Calculated properties

Compound  Symmetry  Case  Theory  Remark  Result
ordered Zr0.5Ti0.5Se2  C2/m, no. 12  -  r2SCAN+rVV10  doubtful  frequency of the lowest Γ-point optical mode (negative values denote imaginary frequencies) -50.31 cm^-1
GdCuO2  R-3m, no. 166  -  r2SCAN  -  Cu–O nearest-neighbor distance 1.80 Å; Gd–O nearest-neighbor distance 2.33 Å
Y5Cu2Te  I4/mcm, no. 140  neutral Cu vacancy (V(Cu)), Cu-rich conditions  r2SCAN  -  E_form 1.53 eV
ordered MgTe0.75S0.25  Pmn2_1, no. 31  holes  HSE06+SOC  -  Seebeck coefficient (1e+18 cm⁻³ doping, 600 K) 685 μV/K; Seebeck coefficient (1e+19 cm⁻³ doping, 600 K) 487 μV/K; Seebeck coefficient (1e+20 cm⁻³ doping, 600 K) 293 μV/K; Seebeck coefficient (1e+21 cm⁻³ doping, 600 K) 119 μV/K
CuCrSnS4  Imma  at 300 K  r2SCAN  -  phonon thermal conductivity 8.5 W/(m·K); isotopically pure κph 8.6 W/(m·K); lattice thermal conductivity including grain-boundary scattering (100 nm grains) 3.5 W/(m·K); lattice contribution to the thermal diffusivity 4.3 mm²/s; CV/V 1.97 MJ/(m³ K); specific-heat-weighted anharmonic phonon linewidth in percent of frequency 1.4
BiCdSe2Br  Pnma  -  r2SCAN+rVV10  -  energy above the ground-state hull 0.0 meV per atom; energy of cohesion 2.84 eV per atom; ρ_calc 6.86 g/cm^3; SOC-corrected formation energy -0.636 eV per atom
Pd14ZnBi  P4/mmm, no. 123  -  r2SCAN  -  volume-normalised absorption cross-section of a small spherical particle in water over 400–700 nm 17 μm²/μm³; volume-normalised absorption cross-section of a small spherical particle in water over 700–1350 nm 3.7 μm²/μm³
film of Pd(111) on BaO(001)  -  -  r2SCAN+rVV10  this method failed a lab check: a work of adhesion's change between two substrates  ideal work of separation 1.13 J/m2; effective work of adhesion min(W_sep, 2γ_metal) 1.13 J/m2; contact angle 114 degrees
C18H12N2O4Zn  P-1, no. 2  -  r2SCAN+rVV10  -  average QTAIM charge of N -1.32 e; average QTAIM charge of H 0.09 e; average QTAIM charge of Zn 1.39 e; average QTAIM charge of C 0.29 e; average QTAIM charge of O -1.27 e
SrPtSnSi2  I4mm, no. 107  -  r2SCAN  -  average interband ε₂ between 800 and 2500 nm 29
Mo2Ru5  R-3m, no. 166  -  LAK  -  density of states within about 0.4 eV of the Fermi energy 1.084 states/eV per atom
CuGaI4  I-4  -  r2SCAN and r2SCAN+rVV10  -  ordinary refractive index 2.170; refractive index for light polarized along the c axis 2.275